Within r²SCAN+U, NaCoRuCl6 (C2) is found to have a heat capacity at constant volume (50 K) of 63.0 J/(mol K), a heat capacity at constant volume (100 K) of 135.0 J/(mol K), a heat capacity at constant volume (200 K) of 192.6 J/(mol K), a heat capacity at constant volume (298 K) of 208.8 J/(mol K), a heat capacity at constant volume (600 K) of 220.5 J/(mol K) and a heat capacity at constant volume (1000 K) of 223.2 J/(mol K).
Within r²SCAN+rVV10, Sn3SbTe2 (No. 71) is found to have an energy above hull (E_hull) of 23 meV/atom, an energy of cohesion of 3.20 eV per atom, an electronic DOS g(EF) of 0.42 per eV per atom, a γ_band of 5.88 mJ/(mol K²), a volumetric mass density of 6.70 g cm⁻³ and a spin-orbit-corrected formation energy per atom of -0.163 eV per atom.